formula  space group  system  functional  frequency of the lowest Γ-point optical mode (negative values denote imaginary frequencies) [cm⁻¹]
Mg2CoSn  No. 194  +2% axial strain in the [11-20] direction  SevenNet-0 (machine-learned potential)  76.90